Simulation summary

* Gd2IrO6 [P212121]: r2SCAN meta-GGA bulk modulus 139 GPa
* PtCrTaO6 [P4_2nm]: HSE06 hybrid DFT sizes of the largest moments within atomic spheres (Cr) 2.44 μB
* NdPtSi [I4_1md]: r2SCAN meta-GGA density 9.54 g/cm³, energy above competing phases -59 meV/atom, states at Fermi level 0.66 per eV per atom
* Cs4O5At [I4]: DFT (PBEsol) density of states within about 0.4 eV of the Fermi level 0.281 states/eV per atom